{"formula": "Ga6Pt4Ca", "sg": "No. 187", "xc": "r²SCAN", "elastic stiffness constant C11 [GPa]": 172, "elastic stiffness constant C12 [GPa]": 118, "elastic stiffness constant C13 [GPa]": 122, "elastic stiffness constant C33 [GPa]": 160, "elastic stiffness constant C44 [GPa]": 46.2}
{"formula": "CuGa5Te8", "sg": "P-42m", "xc": "r2SCAN+rVV10", "barycentre of the filled part of the Te 5s band referenced to the valence band edge Ev [eV]": -11.39, "occupation n_5p per Te atom": 4.3, "barycentre of the filled part of the Te 5p band referenced to the valence band edge Ev [eV]": -2.96}
{"formula": "Ga2CrTa6", "sg": "No. 189", "xc": "r²SCAN", "nearest-neighbour Ta–Cr distance [angstrom]": 2.49, "nearest-neighbour Ta–Ga distance [angstrom]": 2.76}
{"formula": "BaCo2As2O8", "sg": "No. 148", "xc": "r2SCAN+U and HSE06", "ε(0)": 10.7}